compound & space group & method & remark & net magnetisation per formula unit [Bohr magnetons] \\
\hline
PaGe$_{2}$ & #70 & r2SCAN & the magnetic order is undecided & 0.3 \\
TaVN$_{2}$ & #123 & PBE & another spin order may be lower & 1.29 \\
LiSr$_{2}$FeN$_{2}$ & #136 & r2SCAN & - & 0.00 \\
ZrPdSi & #62 & PBEsol & - & 0.00 \\
Nb$_{5}$Tl$_{2}$Te$_{2}$ & #129 & PBEsol & - & 0.00 \\
RbNdS$_{2}$ & #166 & PBEsol+SOC & other calculations of this phase find no net moment & 2.95 \\
Sm2Zn7Sb7 & R3m & r2SCAN & 4f moments left out & 0.00 \\
NiCrTe$_{4}$ & #12 & r²SCAN+rVV10 & - & 0.00 \\
BaLaNiRuO$_{6}$ & #82 & HSE06 & doubtful: the run may have ended in a false, metastable or unconverged electronic or spin state; other calculations of this phase find no net moment & 3.0 \\
NiZn$_{3}$ & #139 & r2SCAN & - & 0.00 \\
Cd4Te3Se & I-42m & HSE06 & - & 0.00 \\
TaVW & #129 & r2SCAN & - & 0.00 \\